Calculated properties

compound, space group, theory, remark, result
Li2AlNF2, P4/nmm, r2SCAN meta-GGA, -, magnetic moment per formula unit 0.00 μB
Ir4CoAl5, P4/mmm, r2SCAN meta-GGA, other calculations of this phase find no net moment, net moment 0.53 μB/formula unit